r2SCAN predicts that the yttrium ruthenium antimonide YRuSb2 in P4/nmm has a mean Bader charge (Y) of 1.72 e, a mean Bader charge (Ru) of -0.75 e and a mean Bader charge (Sb) of -0.49 e.

PBEsol predicts that ordered Ga0.5Al0.5N in P4/nmm ((001)-plane biaxial strain: +0.8%) has a calculated band gap of 1.8 eV.

r2SCAN gives LaNiGa3 intermetallic in I4mm a bulk modulus of 92 GPa.

r2SCAN gives Mg8GaAl2 in Immm a quadrupole coupling size (Al) of 1.80 MHz and a highest NQR line (Al) of 0.491 MHz.

r2SCAN+rVV10 predicts that the indium(101) (I4/mmm)/ScRh3(100) (Pm-3m) interface, lattice match 2 has a work of separation of 3.55 J/m², a shortest distance across of 2.65 Å and a contact potential of -0.887 eV.

r2SCAN predicts that BaAlAuGa2 in Imm2 has an energy of formation of -0.6 eV per atom.

r2SCAN with HSE06 band edges gives lithium at the magnesium position in wolframite-type MgMoO4 in P2/c a zero phonon line (electron capture at charge 0) of 2.98 eV, a relaxation energy (electron capture at charge 0) of 1.21 eV, a mean phonon energy (electron capture at charge 0) of 56 meV, a lower bound on the Huang Rhys factor (electron capture at charge 0) of 21.6, a classical barrier to nonradiative capture (electron capture at charge 0) of 0.64 eV and an emission peak if radiative (electron capture at charge 0) of 1.77 eV.

r2SCAN gives Sr2Pt4InGa3 in P-4m2 a quadrupole coupling size (In) of 43.4 MHz and a highest NQR line (In) of 7.24 MHz.

r2SCAN predicts that the lanthanum rhodium germanide La4Rh3Ge in Pmm2 has a reflectance (450 nm) of 52 %, a reflectance (550 nm) of 54 %, a reflectance (633 nm) of 55 % and a reflectance (650 nm) of 54 %.

r2SCAN+rVV10 predicts that the cesium silver manganese telluride CsAgMnTe2 in Cmme has an energy above hull of 62 meV/atom, a cohesive energy of 3.21 eV/atom, a density of 5.44 g/cm³ and a formation energy with spin-orbit coupling of -0.724 eV/atom.

r2SCAN with spin–orbit coupling gives red ZnP2 a valence spin splitting of 10 meV and a conduction spin splitting of 0.00 meV.

r2SCAN+rVV10 predicts that LuTeCl in Pmmn has a field gradient Vzz (Cl) of -5.13 ×10²¹ V/m², a field gradient's asymmetry (Cl) of 0.79, a quadrupole coupling size (Cl) of 10.1 MHz and a highest NQR line (Cl) of 5.57 MHz.

r2SCAN gives YHf3Pd12 intermetallic in P4/mmm an absorption of a small sphere in water (400 to 700 nm) of 6.5 μm²/μm³ and an absorption of a small sphere in water (700 to 1350 nm) of 1.4 μm²/μm³.

r2SCAN+rVV10 gives TlOsBr6 in C2/c an energy above hull of 0.0 meV/atom, a cohesive energy of 2.91 eV/atom, a density of 5.97 g/cm³ and a formation energy with spin-orbit coupling of -0.414 eV/atom.

r2SCAN gives the calcium yttrium sulfide Ca3YS4 in Pmmm an absorption of a small sphere in water (400 to 700 nm) of 2.7 μm²/μm³ and an absorption of a small sphere in water (700 to 1350 nm) of 29 μm²/μm³.

r2SCAN+rVV10 and r2SCAN gives the calcium zinc bismuth antimonide Ca2ZnBiSb in Cmc2_1 an elastic constant (C44) of 16.8 GPa, an elastic constant (C55) of 32.9 GPa and an elastic constant (C66) of 39.5 GPa.

r2SCAN gives the complex formed by calcium at the yttrium position and a missing yttrium atom in cubic Y2O3 in Ia-3 a binding energy (positive if they attract) (Ca_Y(-1) + v_Y(-2) → Ca_Y–v_Y(-3)) of -0.32 eV.

r2SCAN gives Pa3UN7 in Cmcm a hole mass (along a) of 1.0 m_e, a hole mass (along c) of 2.3 m_e and a hole mass (along b) of 4.9 m_e.

r2SCAN+rVV10 gives the rubidium sodium bismuth iodide RbNa2BiI6 in R3 a mean Bader charge (Rb) of 0.83 e, a mean Bader charge (Na) of 0.87 e, a mean Bader charge (Bi) of 1.23 e and a mean Bader charge (I) of -0.63 e.

r2SCAN predicts that the potassium sodium oxide KNaO in P4/nmm has a mean Bader basin volume (K) of 19.6 Å³, a mean Bader basin volume (Na) of 8.2 Å³ and a mean Bader basin volume (O) of 20.8 Å³.

HSE06 predicts that arsenic at the oxygen position in Al40O60 glass (at.%) (remark: this method missed its lab check; a learned potential made the glass) has a standard deviation over sites of the vertical level above valence band (charge 0 to +1) of 0.33 eV, a standard deviation over sites of the vertical level above valence band (charge 0 to -1) of 0.30 eV and a standard deviation over sites of the vertical level above valence band (charge -1 to 0) of 0.57 eV.

r2SCAN predicts that the sodium palladium selenide Na2PdSe2 in Cmc2_1 has a calculated band gap of 0.9 eV.

PET-OMat-S (machine-learned potential) gives TaZnPd6 intermetallic in P-6m2 a shear modulus (Hill average) of 52.17 GPa, a Young's modulus (Hill average) of 142.8 GPa, an elastic constant C11 of 260.1 GPa, an elastic constant C12 of 135.6 GPa, an elastic constant C13 of 135.6 GPa and an elastic constant C33 of 300.1 GPa.

r2SCAN shifted to the HSE06 gap gives the lithium terbium bismuth sulfide Li4Tb3BiS8 in R-3m a refractive index at 589 nm (across c) of 2.67 and a refractive index at 589 nm (along c) of 2.53.